DFT results

Task: estimate the r2SCAN result for V4ZnGaC2 (space group P-6m2, no. 187).
Answer: ratio of absorption cross-section to particle volume for a small sphere suspended in water at wavelengths of 400 to 700 nm 13 μm²/μm³ and ratio of absorption cross-section to particle volume for a small sphere suspended in water at wavelengths of 700 to 1350 nm 5.1 μm²/μm³

Q: What does r2SCAN give for Ca2Au5Zn12 (space group R-3m, no. 166)?
A: The ratio of absorption cross-section to particle volume for a small sphere suspended in water at wavelengths of 400 to 700 nm is 17 μm²/μm³ and the ratio of absorption cross-section to particle volume for a small sphere suspended in water at wavelengths of 700 to 1350 nm is 2.4 μm²/μm³.

Task: estimate the r2SCAN result for ScTiRh6 (space group P4/mmm, no. 123).
Answer: ratio of absorption cross-section to particle volume for a small sphere suspended in water at wavelengths of 400 to 700 nm 11 μm²/μm³ and ratio of absorption cross-section to particle volume for a small sphere suspended in water at wavelengths of 700 to 1350 nm 2.6 μm²/μm³

Task: estimate the r2SCAN result for AuCu3-type ScIn3 (space group Pm-3m).
Answer: ratio of absorption cross-section to particle volume for a small sphere suspended in water at wavelengths of 400 to 700 nm 14 μm²/μm³ and ratio of absorption cross-section to particle volume for a small sphere suspended in water at wavelengths of 700 to 1350 nm 3.3 μm²/μm³

Q: What does r2SCAN give for Li2Pt2Zn3Al (space group P-4m2, no. 115)?
A: The ratio of absorption cross-section to particle volume for a small sphere suspended in water at wavelengths of 400 to 700 nm is 37 μm²/μm³ and the ratio of absorption cross-section to particle volume for a small sphere suspended in water at wavelengths of 700 to 1350 nm is 1.6 μm²/μm³.

Task: estimate the r2SCAN result for YPdPtAl (space group P-3m1, no. 164).
Answer: ratio of absorption cross-section to particle volume for a small sphere suspended in water at wavelengths of 400 to 700 nm 25 μm²/μm³ and ratio of absorption cross-section to particle volume for a small sphere suspended in water at wavelengths of 700 to 1350 nm 5.0 μm²/μm³

Task: estimate the r2SCAN result for Zr9W4Ni (space group P63/mmc, no. 194).
Answer: ratio of absorption cross-section to particle volume for a small sphere suspended in water at wavelengths of 400 to 700 nm 13 μm²/μm³ and ratio of absorption cross-section to particle volume for a small sphere suspended in water at wavelengths of 700 to 1350 nm 3.9 μm²/μm³

Q: What does r2SCAN give for Nb6WMo5 (space group Immm, no. 71)?
A: The ratio of absorption cross-section to particle volume for a small sphere suspended in water at wavelengths of 400 to 700 nm is 12 μm²/μm³ and the ratio of absorption cross-section to particle volume for a small sphere suspended in water at wavelengths of 700 to 1350 nm is 3.8 μm²/μm³.

Task: estimate the r2SCAN result for MgPt6Ge (space group P4/mmm, no. 123).
Answer: ratio of absorption cross-section to particle volume for a small sphere suspended in water at wavelengths of 400 to 700 nm 9.6 μm²/μm³ and ratio of absorption cross-section to particle volume for a small sphere suspended in water at wavelengths of 700 to 1350 nm 3.2 μm²/μm³

Q: What does r2SCAN give for KCoOsP2 (space group I-4m2, no. 119)?
A: The ratio of absorption cross-section to particle volume for a small sphere suspended in water at wavelengths of 400 to 700 nm is 17 μm²/μm³ and the ratio of absorption cross-section to particle volume for a small sphere suspended in water at wavelengths of 700 to 1350 nm is 3.8 μm²/μm³.

Q: What does r2SCAN give for TiMn2GaC2 (space group P63/mmc, no. 194)?
A: The ratio of absorption cross-section to particle volume for a small sphere suspended in water at wavelengths of 400 to 700 nm is 11 μm²/μm³ and the ratio of absorption cross-section to particle volume for a small sphere suspended in water at wavelengths of 700 to 1350 nm is 4.0 μm²/μm³.

Q: What does r2SCAN give for Mg2Ni2H5 (space group P4/mmm)?
A: The ratio of absorption cross-section to particle volume for a small sphere suspended in water at wavelengths of 400 to 700 nm is 27 μm²/μm³ and the ratio of absorption cross-section to particle volume for a small sphere suspended in water at wavelengths of 700 to 1350 nm is 11 μm²/μm³.

Task: estimate the r²SCAN+U result for KV4O10 (space group Cmcm, no. 63).
Answer: ratio of absorption cross-section to particle volume for a small sphere suspended in water at wavelengths of 400 to 700 nm 3.2 μm²/μm³ and ratio of absorption cross-section to particle volume for a small sphere suspended in water at wavelengths of 700 to 1350 nm 3.9 μm²/μm³

Q: What does r²SCAN+rVV10 give for MgRh2Bi4 (space group R-3m)?
A: The ratio of absorption cross-section to particle volume for a small sphere suspended in water at wavelengths of 400 to 700 nm is 16 μm²/μm³ and the ratio of absorption cross-section to particle volume for a small sphere suspended in water at wavelengths of 700 to 1350 nm is 4.1 μm²/μm³.

Q: What does r2SCAN give for Mg2ZrZn3 (space group P4/mmm, no. 123)?
A: The ratio of absorption cross-section to particle volume for a small sphere suspended in water at wavelengths of 400 to 700 nm is 13 μm²/μm³ and the ratio of absorption cross-section to particle volume for a small sphere suspended in water at wavelengths of 700 to 1350 nm is 3.8 μm²/μm³.

Q: What does r2SCAN give for Ta4C3 (space group C2/m)?
A: The ratio of absorption cross-section to particle volume for a small sphere suspended in water at wavelengths of 400 to 700 nm is 14 μm²/μm³ and the ratio of absorption cross-section to particle volume for a small sphere suspended in water at wavelengths of 700 to 1350 nm is 5.4 μm²/μm³.